Computed values

- AlSnO(BO3) in Pnma, temperature: 300: r2SCAN largest principal value of the r2SCAN BTE lattice thermal conductivity tensor at room temperature 9.74 W m⁻¹ K⁻¹, direction-averaged phonon thermal conductivity of the isotopically pure crystal at room temperature from the Boltzmann transport equation with r2SCAN 7.66 W m⁻¹ K⁻¹, 4ph scattering rate Γ_4ph normalised by the total rate for heat-carrying modes at room temperature (BTE with r2SCAN force constants) 4 %, cutoff MFP giving half of the total lattice thermal conductivity at room temperature by the BTE with the r2SCAN meta-GGA 61.6 nm
- Sr2LaAlO5 in Pna21, temperature: 300: r2SCAN largest principal value of the r2SCAN BTE lattice thermal conductivity tensor at room temperature 1.98 W m⁻¹ K⁻¹, direction-averaged phonon thermal conductivity of the isotopically pure crystal at room temperature from the Boltzmann transport equation with r2SCAN 1.81 W m⁻¹ K⁻¹, 4ph scattering rate Γ_4ph normalised by the total rate for heat-carrying modes at room temperature (BTE with r2SCAN force constants) 11 %, cutoff MFP giving half of the total lattice thermal conductivity at room temperature by the BTE with the r2SCAN meta-GGA 18.2 nm
- LiBaYO3 in Cmcm, temperature: 300: r2SCAN+rVV10 largest principal value of the r2SCAN BTE lattice thermal conductivity tensor at room temperature 6.38 W m⁻¹ K⁻¹, lowest directional κL at room temperature (r2SCAN+vdW) 2.77 W m⁻¹ K⁻¹, ratio of the largest to the smallest principal lattice thermal conductivity at room temperature in r2SCAN with van der Waals interactions 2.3, direction-averaged phonon thermal conductivity of the isotopically pure crystal at room temperature from the Boltzmann transport equation with r2SCAN 4.58 W m⁻¹ K⁻¹, mean relative phonon linewidth at room temperature (dispersion-corrected r2SCAN) 2.5 %, 4ph scattering rate Γ_4ph normalised by the total rate for heat-carrying modes at room temperature (BTE with r2SCAN force constants) 9 %
- O3-NaScO2: r2SCAN largest principal value of the r2SCAN BTE lattice thermal conductivity tensor at room temperature 15.41 W m⁻¹ K⁻¹, cutoff MFP giving half of the total lattice thermal conductivity at room temperature by the BTE with the r2SCAN meta-GGA 15.8 nm, direction-averaged phonon thermal conductivity of the isotopically pure crystal at room temperature from the Boltzmann transport equation with r2SCAN 12.59 W m⁻¹ K⁻¹